Computed values

Compound & Space group & Functional & Remark & Highest Γ-point phonon frequency [cm-1] \\
\hline
CaLaAsSe & No. 160 & r2SCAN+rVV10 & without LO-TO splitting & 216 \\